Simulation summary

## monoclinic C6H6O2S (P2_1/c, monoclinic)
r2SCAN+rVV10 results
electric field gradient V_zz at S: -17.9 ×10²¹ V/m²
η_Q(S): 0.89
S NQCC (absolute value): 30.0 MHz
highest nuclear quadrupole resonance frequency of sulfur: 16.9 MHz

## tetragonal barium terbium niobium oxide (Ba2TbNbO6) (I4/m, tetragonal), (0 0 1) slab, terminated by O over 2 Ba, from the bulk band edges
r2SCAN meta-GGA results
remark: 4f levels left out
surface ionisation energy: 4.19 eV

## Y3Mg2Sb3O14 (R-3m), holes
r2SCAN + SOC results
thermopower at 600 K for a doping level of 1e+18 cm⁻³: 799 uV/K
thermopower at 600 K for a doping level of 1e+19 cm⁻³: 600 uV/K
thermopower at 600 K for a doping level of 1e+20 cm⁻³: 402 uV/K
thermopower at 600 K for a doping level of 1e+21 cm⁻³: 204 uV/K

## film of LuTaO4(11-1) on CaBr2(010), fit 2
r2SCAN+rVV10 with HSE06 band edges results
VBM of LuTaO4 relative to CaBr2: -1.00 eV
CBM of LuTaO4 relative to CaBr2: -1.18 eV

## orthorhombic intermetallic V12MnAl3 (Pmmm, orthorhombic)
r2SCAN meta-GGA results
number of 3d electrons per vanadium atom in filled states: 4.0
centre of gravity of the occupied V 3d states with respect to the Fermi energy: -1.48 eV
number of 3d electrons per manganese atom in filled states: 5.7
centre of gravity of the occupied Mn 3d states with respect to the Fermi energy: -2.39 eV
number of 3p electrons per aluminum atom in filled states: 2.6
centre of gravity of the occupied Al 3p states with respect to the Fermi energy: -2.66 eV

## trigonal YAl6BN8 (P3m1, trigonal)
rev-vdW-DF2 results
harmonic mean of the directional hole effective masses: 1.197 m_e

## tetragonal Y2NiIrB2N2 (P-4m2, tetragonal)
r2SCAN meta-GGA results
shear modulus G: 113 GPa
elastic modulus: 286 GPa
Poisson's ratio (μ): 0.27
mass density: 8.25 g/cm^3
K: 209 GPa
universal anisotropy index A^U: 0.28

## orthorhombic barium gold tin sulfide (BaAu2SnS4) (C222_1, orthorhombic), (0 1 0) slab, terminated by Ba over 2 S, from the bulk band edges
HSE06 hybrid DFT results
surface electron affinity: 2.06 eV

## monoclinic TlSbCl6 (C2/c, monoclinic)
r2SCAN+rVV10 shifted to the HSE06 gap results
long-wavelength index of refraction: 1.96
ε_∞: 3.86
refractive index n (λ = 589 nm): 2.02
optical anisotropy Δn in the long-wavelength limit: 0.018
double refraction for 589 nm light: 0.023
Abbe number V_d: 20

## C6H10GdN3O11P2 (C2/c)
r2SCAN+rVV10 results
effective density of states in the valence band at 300 K: 7.4e+20 cm^-3
valence-band separation E_v1 − E_v2 within the VBM spin channel: 0.00 eV
energy spacing ΔE between the α- and β-spin valence-band tops: 0.03 eV

## tetragonal hafnium zirconium nickel antimonide (Hf2ZrNi4Sb4) (I-42m, tetragonal), 300 K
r2SCAN meta-GGA results
a-axis κ_ph within one 100 nm crystallite: 4.7 W m-1 K-1
intragrain lattice thermal conductivity along b for a grain size of 100 nm: 4.7 W m-1 K-1
phonon thermal conductivity in the c direction inside one 100 nm grain: 4.1 W m-1 K-1

## rhombohedral Bi2GeSe4 (R-3m, rhombohedral)
r2SCAN+rVV10 results
monolayer electron affinity: 4.83 eV
vertical distance between the top and bottom atoms of a layer: 10.26 angstrom
layer strain upon isolation from the bulk: -0.3 %
centre-to-centre layer separation in the crystal: 13.04 angstrom
minimum interatomic separation between neighbouring layers: 3.67 angstrom

## trigonal Pb5MgSe3Te3 (P3m1, trigonal), (11-20)-plane biaxial strain: -4.5%, cell clamped out of plane
DFT (PBEsol) results
remark: doubtful: two programs disagree under PBEsol
strain energy per atom: 50.13 meV/atom

## monoclinic tin platinum sulfide (SnPtS4) (C2/m, monoclinic)
rev-vdW-DF2 results
E_f: -0.52 eV/atom

## orthorhombic strontium platinum oxide (SrPtO3) (Imma, orthorhombic)
r2SCAN meta-GGA results
harmonic mean of the directional hole effective masses: 1.663 m_e

## trigonal diiron carbide (Fe2C) (P-31m, trigonal)
r2SCAN meta-GGA results
ħω_p: 3.48 eV
Fermi-surface rms average of v_F: 2.83 ×10⁵ m/s
ρλ: 12.5 ×10⁻¹⁶ Ω m²
lowest Drude plasma frequency: 3.31 eV
ω_p,max: 3.81 eV
product of bulk resistivity and mean free path (ρ_0λ) along the optimal axis: 10.5 ×10⁻¹⁶ Ω m²

## orthorhombic titanium selenide (Ti2Se) (Pnma, orthorhombic)
r2SCAN meta-GGA results
mass density: 5.96 g/cm^3
energy above the convex hull of competing phases: 6 meV/atom
cohesive energy E_c: 4.89 eV/atom
total density of states (TDOS) at E_F: 0.70 per eV per atom

## tetragonal LaPaSi2O8 (I-4m2, tetragonal)
HSE06 hybrid DFT results
theoretical lowest direct bandgap: 4.57 eV
theoretical energy gap including spin-orbit interaction: 4.35 eV
theoretical minimum direct band gap with spin-orbit coupling: 4.36 eV

## amorphous B57Si43 at 2.421 g/cm³
r2SCAN+rVV10 results
remark: a learned potential made the glass
vibrational specific heat (harmonic, T = 500 K): 1.14 J g⁻¹ K⁻¹
vibrational specific heat (harmonic, T = 600 K): 1.20 J g⁻¹ K⁻¹

## orthorhombic barium titanium sulfide (Ba2TiS4) (Pnma, orthorhombic), holmium dopant on a barium site, 4c site (0.02, 0.25, 0.17), most favorable growth conditions for this defect
r2SCAN+rVV10 with HSE06 band edges results
remark: further charges may be stable
charge-state +1 formation energy (E_F at the VB maximum): -0.55 eV
charge-state 0 formation energy (E_F at the VB maximum): 1.93 eV
charge-state -1 formation energy (E_F at the VB maximum): 5.21 eV

## MgSi16O32 (P2/m)
r2SCAN meta-GGA results
E_f: -2.91 eV/atom

## monoclinic barium zinc oxide (Ba2ZnO3) (C2/c, monoclinic), nitrogen dopant on an oxygen site, at (0, 0.41, 0.25), Wyckoff 4e, for the growth condition that minimizes the defect's E_f
r2SCAN with HSE06 band edges results
formation energy with the Fermi level at midgap: 2.08 eV

## rhombohedral rubidium potassium mercury bromide (Rb3K3HgBr8) (R-3m, rhombohedral)
r2SCAN + SOC results
valence-band spin splitting: 0.00 meV
linear-in-k valence-band spin-splitting parameter: 0.00 eV Å
CB spin splitting: 0.00 meV
spin-splitting coefficient α_CB: 0.00 eV Å

## Mg3WO6 (R-3), F on O's site, site 18f at 0.02 0.2 0.4, in the growth that favours it most
r2SCAN with HSE06 band edges results
remark: further charges may be stable
charge-state +1 formation energy (E_F at the VB maximum): -3.15 eV
charge-state 0 formation energy (E_F at the VB maximum): 0.43 eV